Simulation summary

crystal & space group & system & method & result \\
\hline
monoclinic HfSnS4 & P2/m, no. 10 & - & r2SCAN+rVV10 & constant-volume heat capacity at 50 K 37.2 J/(mol K); constant-volume heat capacity at 100 K 78.6 J/(mol K); constant-volume heat capacity at 200 K 122.4 J/(mol K); constant-volume heat capacity at 298 K 136.2 J/(mol K); constant-volume heat capacity at 600 K 145.8 J/(mol K); constant-volume heat capacity at 1000 K 148.2 J/(mol K) \\
hexagonal KGa2Mo6N9 & P-6, no. 174 & - & r2SCAN, harmonic, at constant volume & harmonic heat capacity at 298 K by r2SCAN 326 J/(mol K) \\
La6AuSi2 & Immm & - & r²SCAN & ΔE_hull 52 meV/atom; cohesive energy of the solid 4.60 eV per atom; density of states at the Fermi level 0.90 per eV per atom; band-structure Sommerfeld coefficient γ_band 19.08 mJ/(mol K²); density 6.64 g/cc; formation energy with SOC -0.566 eV per atom \\
TaNiGa & F-43m & element: Ni & r2SCAN, harmonic & upper-to-lower edge frequency ratio of the lowest phonon band gap (r2SCAN, 1 if no gap) 1.06; vibrational zero-point energy at the r²SCAN level 36.4 meV/atom; r²SCAN-calculated S_vib at 298 K 87.3 J/(mol K); average vibrational frequency of Ni (r2SCAN) 249 cm-1; r²SCAN average force constant of nickel 225 N/m; 1D u_rms(Ni) at 0 K (r2SCAN) 0.0358 Å \\
monoclinic CuH10C10P2O2I & C2, no. 5 & - & r2SCAN+rVV10 & vibrational entropy at 50 K 62 J/(mol K); vibrational entropy at 100 K 140 J/(mol K); vibrational entropy at 200 K 263 J/(mol K); vibrational entropy at 298 K 361 J/(mol K); vibrational entropy at 600 K 614 J/(mol K); vibrational entropy at 1000 K 858 J/(mol K) \\
rhombohedral Ba3CaIrO6 & R-3c, no. 167 & - & r²SCAN & vibrational entropy at 50 K 25 J/(mol K); vibrational entropy at 100 K 85 J/(mol K); vibrational entropy at 200 K 196 J/(mol K); vibrational entropy at 298 K 283 J/(mol K); vibrational entropy at 600 K 459 J/(mol K); vibrational entropy at 1000 K 595 J/(mol K) \\
CsAg2TcBr8 & P-1 & - & r2SCAN+rVV10 & ΔE_hull 53 meV/atom; cohesive energy of the solid 2.87 eV per atom; density of states at the Fermi level 0.32 per eV per atom; band-structure Sommerfeld coefficient γ_band 9.2 mJ/(mol K²); density 4.78 g/cc \\
In2GaAsSb2 & Cm & - & PBEsol & lowest optical phonon frequency at Γ (imaginary shown as negative) 39.94 cm-1; average linear CTE at 300 K 22.26 10⁻⁶/K; mode-averaged Grüneisen parameter at T = 300 K 2.344; isobaric heat capacity at 300 K 155.28 J/(mol K); entropy at 298.15 K 291.06 J/(mol K) \\
Ti3V2As3 & P63/mcm & - & r²SCAN & ΔE_hull 111 meV/atom; cohesive energy of the solid 4.81 eV per atom; density of states at the Fermi level 0.67 per eV per atom; band-structure Sommerfeld coefficient γ_band 12.56 mJ/(mol K²); density 6.53 g/cc \\
orthorhombic Ag2SiTe3 & Imm2, no. 44 & - & r2SCAN+rVV10, harmonic & upper-to-lower edge frequency ratio of the lowest phonon band gap (r2SCAN, 1 if no gap) 1.26; vibrational zero-point energy at the r²SCAN level 23.6 meV/atom; r²SCAN-calculated S_vib at 298 K 270.6 J/(mol K) \\
tetragonal Co5Ni & P4/mmm, no. 123 & constrained to the Rh5Ni lattice & PBEsol+DMFT & Sommerfeld parameter γ 269.64 mJ/(mol K²) \\
monoclinic SrCa4Ga2 & P21/m, no. 11 & - & r²SCAN & ΔE_hull 56 meV/atom; cohesive energy of the solid 2.55 eV per atom; density of states at the Fermi level 0.48 per eV per atom; band-structure Sommerfeld coefficient γ_band 7.98 mJ/(mol K²); density 2.70 g/cc \\
trigonal PtCuGa & P3m1, no. 156 & - & r²SCAN & ΔE_hull 102 meV/atom; cohesive energy of the solid 4.51 eV per atom; density of states at the Fermi level 0.26 per eV per atom; band-structure Sommerfeld coefficient γ_band 1.80 mJ/(mol K²); density 13.11 g/cc; formation energy with SOC -0.350 eV per atom \\
tetragonal ZrPd9Sn2 & P4/mmm, no. 123 & - & r²SCAN & ΔE_hull 0.0 meV/atom; cohesive energy of the solid 4.71 eV per atom; density of states at the Fermi level 0.21 per eV per atom; band-structure Sommerfeld coefficient γ_band 5.9 mJ/(mol K²); density 11.12 g/cc; formation energy with SOC -0.617 eV per atom \\
tetragonal Co6AlGe & P4/mmm, no. 123 & - & r²SCAN & ΔE_hull 27 meV/atom; cohesive energy of the solid 4.61 eV per atom; density of states at the Fermi level 0.39 per eV per atom; band-structure Sommerfeld coefficient γ_band 7.36 mJ/(mol K²); density 8.32 g/cc \\
monoclinic Pd8Bi2Sb & C2/m, no. 12 & - & r²SCAN & ΔE_hull 28 meV/atom; cohesive energy of the solid 3.92 eV per atom; density of states at the Fermi level 0.42 per eV per atom; band-structure Sommerfeld coefficient γ_band 11.0 mJ/(mol K²); density 12 g/cc; formation energy with SOC -0.251 eV per atom \\